FeGa3 [P42/mnm], on the r2SCAN structure by B3LYP => calculated band gap 1.4 eV
rhombohedral NbTa₂P₃ (101̄0) surface [R32], slab thickness = 9.9 Å by r2SCAN => calculated band gap 0.0 eV
cubic Np₃BaK₄O₁₂ [Im3̄m] by HSE06 => calculated band gap 3.5 eV
hexagonal PtCaP [P6₃/mmc] by r2SCAN+SOC => calculated band gap 0.0 eV
Ru3Rh13 [Amm2] by r2SCAN => calculated band gap 0.0 eV
monoclinic NpMn₃O₆F₂ [C2/m] by r2SCAN+U => calculated band gap 0.7 eV
orthorhombic ordered Mg₀.₂Cd₀.₈S₀.₄Se₀.₆ [Imm2], -3% (001) biaxial strain by r2SCAN0 => calculated band gap 2.9 eV
orthorhombic CoNbB₂ (010) surface [Pnma], slab thickness = 6.3 Å by PBEsol => calculated band gap 0.0 eV
tetragonal Ir₅Zr₄Y [P4/mmm] by r2SCAN => calculated band gap 0.0 eV
C16H22STi [P-1] by r2SCAN+rVV10 => calculated band gap 2.7 eV
monoclinic MnK₄As₂S₈ [P2/c] by r2SCAN+rVV10 => calculated band gap 1.9 eV
monoclinic PuCuKBr₅ [C2/c] by HSE06 => calculated band gap 2.7 eV